Simulation summary

crystal; space group; theory; result
Pb2CaI6; P3m1; PBE+D3(BJ); "unit cell volume 369.1 Å³; number of atoms in the cell 9; volume per atom 41.02 Å³"
MnP-type ZrTe; Pnma; GGA-PBE; "unit cell volume 196.4 Å³; number of formula units Z 4"
barium lanthanum oxide (Ba₃La₄O₉); R3; HSE; unit cell volume (hexagonal axes, Z = 3) 941.3 Å³
BaPd₂Al₃ intermetallic; P6/mmm; r²SCAN; "conventional cell volume (Z = 1) 120.4 Å³; volume per atom 20.07 Å³"
HfSiO4; Cmmm; GGA-PBE; "unit-cell volume (12 atoms) 125.4 Å³; volume per atom 10.45 Å³"
Li4Mg2AlSi; P-4m2; r²SCAN; "cell volume 137.2 Å³; number of formula units Z 1; volume per atom 17.15 Å³"
Pr₂Pt₄Zn₃ intermetallic; Cmce; r²SCAN+rVV10; "volume of the conventional unit cell (36 atoms) 658.4 Å³; volume per atom 18.29 Å³"
ordered ZnS₀.₂₅Te₀.₇₅; P-43m; LDA; volume of the conventional unit cell (8 atoms) 195.7 Å³
niobium chromium nitride (NbCrN₂); P4/mmm; PET-OMat-S (machine-learned potential); "cell volume 40.56 Å³; number of formula units Z 1"
NiCuAl₂ intermetallic; P4/mmm; LDA; "volume of the conventional unit cell 47.16 Å³; number of formula units Z 1; volume per atom 11.79 Å³"
palladium aluminum oxide (PdAlO₂); P6₃/mmc; GGA-PBEsol; "unit cell volume 82.47 Å³; number of formula units Z 2"
Ce2Pd3Ge5; Ibam; r²SCAN; "cell volume 768.0 Å³; number of atoms in the cell 40"
Ra₂Be₄As₃P; Amm2; r²SCAN; "unit cell volume 404.7 Å³; number of formula units Z 2"
vanadium niobium oxide (VNbO₄); F222; r²SCAN; "conventional cell volume 291.8 Å³; number of formula units Z 4"
Sc6MnZnN2; R32; MACE-MPA-0 (machine-learned potential); unit cell volume (hexagonal axes, Z = 3) 508.5 Å³
Hf2GeSn; R3m; GGA-PBEsol; "conventional cell volume (hexagonal axes) 256.6 Å³; number of formula units Z 3; volume per atom 21.38 Å³"
GaAl3N3P; Amm2; r²SCAN; "cell volume 203.8 Å³; number of atoms in the cell 16; volume per atom 12.73 Å³"
hafnium beryllium silicide (HfBeSi); P6₃/mmc; r²SCAN; unit cell volume (Z = 2) 84.00 Å³
YNiBC; P4/nmm; r²SCAN; "conventional cell volume (Z = 2) 96.32 Å³; volume per atom 12.04 Å³"
KAsBr₄; Pnna; r²SCAN+rVV10; "unit cell volume 771.1 Å³; number of atoms in the cell 24; volume per atom 32.13 Å³"
beryllium zinc sulfide (BeZnS₂); Cm; PET-MAD-S 1.6 (machine-learned potential); "conventional cell volume 135.8 Å³; number of atoms in the cell 8"
aluminum gallium antimonide (AlGaSb₂); P-4m2; r²SCAN; "unit cell volume 116.9 Å³; number of formula units Z 1"
Nb₄NiCu₃ intermetallic; Pmm2; r²SCAN; "unit cell volume 119.3 Å³; number of formula units Z 1"
MgZnSi₂As₄; I-4; GGA-PBEsol; "unit cell volume 358.5 Å³; number of formula units Z 2; volume per atom 22.41 Å³"
LaB₃O₆; R3; HSE; "unit cell volume (hexagonal axes) 260.7 Å³; number of atoms in the cell 30"
theta-Al₂O₃; -; r²SCAN; "unit cell volume 187.0 Å³; number of atoms in the cell 20; volume per atom 9.351 Å³"
Ba5BiIr4O18; P1; r²SCANh; "unit cell volume 437.6 Å³; number of formula units Z 1"
Ti2Ta3; R-3m; GGA-PBEsol; "unit-cell volume (hexagonal axes) 257.4 Å³; number of formula units Z 3"
SnSiO4; Ima2; GGA-PBE; "unit cell volume 575.0 Å³; number of formula units Z 4"
AgScTiS4; Imma; r²SCAN; "volume of the unit cell 577.9 Å³; number of formula units Z 4; volume per atom 20.64 Å³"
calcium magnesium phosphide (CaMg₂P₂); P-3m1; LDA; unit cell volume (5 atoms) 102.3 Å³
tungsten manganese boride (W₂Mn₃B₅); Amm2; r²SCAN; cell volume (40 atoms) 374.4 Å³